Simulation summary

| Compound | Symmetry | Theory | Result |
|---|---|---|---|
| KPbGaF6 | P312 | r2SCAN meta-GGA | energy above hull 65 meV/atom; cohesive energy 4.12 eV/atom; density 4.48 g/cm³; formation energy with spin-orbit coupling -2.771 eV/atom |
| RbLi2ScBr6 | R-3, No. 148 | r2SCAN+rVV10 | energy above hull 21 meV/atom; cohesive energy 3.59 eV/atom; density 3.28 g/cm³ |
| CsPbAlTe3 | Cmcm | r2SCAN+rVV10 | energy above hull 36 meV/atom; cohesive energy 3.32 eV/atom; density 5.42 g/cm³; formation energy with spin-orbit coupling -0.754 eV/atom |
| CsCaBiO3 | P21/m | r2SCAN+rVV10 | energy above hull 75 meV/atom; cohesive energy 4.37 eV/atom; density 5.42 g/cm³; formation energy with spin-orbit coupling -1.964 eV/atom |